crystal	symmetry	system	functional	net spin moment [μ_B/atom]
RuSr3LiO6	R-3c	-	r2SCAN	0.00
Zr12Co5Bi	Immm	-	r2SCAN	0.22
ordered InAs0.5P0.5	P3m1	-	r²SCAN+rVV10	0.00
gamma′-Co3Ti	-	+1.5% biaxial strain in the (001) plane	SOGGA	0.64
MnMoNb2	Fm-3m	-	r2SCAN	0.16
Au2Rh2Ba3	C2/m	-	r2SCAN	0.00
Pu2LiBr6	P-31m	-	r²SCAN+rVV10	1.22
ULiCl6	C2	-	r²SCAN+rVV10	0.12
CuNpO8Te2	P-1	-	r²SCAN+rVV10	0.00
TaCrLaCaO6	Pc	-	r²SCAN+U	0.00
PbFeCu	P4/nmm	on the lattice of CuFeSb	PBEsol	0.70
ZrSc2La	P4/mmm	-	r2SCAN	0.00